We ran GGA-PBEsol on Ba2SrCaSe3S (P1) and found that its cell volume V is 485.9 Å³ and its number of atoms in the cell is 16.
When Cu2FeCl6 (Ima2) is calculated with r2SCAN+U+rVV10, the unit cell volume (Z = 4) is 861.8 Å³.
We ran GGA-PBE on In4SbAs3 (P-43m) and found that its unit cell volume is 250.5 Å³ and its number of formula units Z is 1.
When Pt12AlSn8Sb3Te12 (P1) is calculated with r2SCAN+rVV10, the volume of the conventional unit cell is 827.6 Å³ and the number of atoms in the cell is 36.
We ran r2SCAN+rVV10 on AgHgOBr (P2_1/c) and found that its unit cell volume is 334.2 Å³ and its number of atoms in the cell is 16.
When InAl2As2Sb (P3m1) is calculated with r2SCAN+SOC, the volume of the unit cell is 160.1 Å³ and the number of atoms in the cell is 6.
When Cs2GeCl6 (Fm-3m) is calculated with r2SCAN+rVV10, the volume of the unit cell (36 atoms) is 1045 Å³ and the volume per atom is 29.02 Å³.
When Li2TaNbO6 (R3) is calculated with GGA-PBE, the unit cell volume (hexagonal axes) is 325.1 Å³ and the number of formula units Z is 3.
When La2Sb3O9H3 (Pnma) is calculated with r²SCAN, the unit cell volume (68 atoms) is 935.0 Å³.
When LaAl2ScO6 (P3m1) is calculated with WC, the cell volume V (10 atoms) is 112.1 Å³.
We ran r²SCAN on KLiCrO4 (I-4) and found that its unit-cell volume (14 atoms) is 244.5 Å³.
When antifluorite Mg2Ge (Fm-3m) is calculated with GGA-PBEsol, the cell volume is 257.2 Å³, the number of atoms in the cell is 12 and the volume per atom is 21.43 Å³.